{"formula": "Pd3Mo/HfO2", "xc": "r²SCAN", "remark": "a learned potential made the glass", "vacuum work function of the separated metal slab [eV]": 4.583, "unrelaxed W_sep [J/m²]": 1.242}
{"formula": "crystalline Ru3Pd/Al2O3, with 7 O/nm² at the interface", "xc": "r²SCAN", "remark": "a learned potential made the glass", "vacuum work function of the separated metal slab [eV]": 6.133, "unrelaxed W_sep [J/m²]": 1.455}
{"formula": "crystalline Hf3Zr on amorphous Al2O3 with 7 O/nm² between them", "xc": "r²SCAN", "remark": "a learned potential made the glass", "vacuum work function of the separated metal slab [eV]": 3.881, "unrelaxed W_sep [J/m²]": 2.353}
{"formula": "crystalline Hf3Ti/HfSiO4, with 4.5 O/nm² at the interface", "xc": "r²SCAN", "remark": "a learned potential made the glass", "vacuum work function of the separated metal slab [eV]": 3.910, "unrelaxed W_sep [J/m²]": 2.052}